{"formula": "N2 P1 U2", "sg": "P3̄m1", "xc": "PBEsol", "remark": "doubtful: the cells may be in different spin or electronic states, so their differences needn't come from the stated change", "bulk modulus [GPa]": 158}
{"formula": "Rb2KAt3", "sg": "P-3m1", "xc": "r2SCAN", "cell volume per atom [Å3/atom]": 52.3}
{"formula": "Lu2 S4 Sr1", "sg": "Pnma", "xc": "r2SCAN", "shear modulus μ [GPa]": 39.4, "Young's modulus [GPa]": 99.4, "transverse contraction ratio": 0.26, "volumetric mass density [g cm⁻³]": 5.72, "inverse volume compressibility [GPa]": 69.3, "A^U": 0.14, "lab value": "density = 5.84 g/cm³ (CaFe2O4 type, X-ray density)"}
{"formula": "Ba1 Cu1 Sc1 Se1 Te2", "sg": "Cmcm", "xc": "r2SCAN+rVV10", "elastic stiffness constant C11 [GPa]": 96.1, "elastic stiffness constant C12 [GPa]": 33.6, "elastic stiffness constant C13 [GPa]": 24.5, "elastic stiffness constant C22 [GPa]": 73.4, "elastic stiffness constant C23 [GPa]": 34.4, "elastic stiffness constant C33 [GPa]": 106}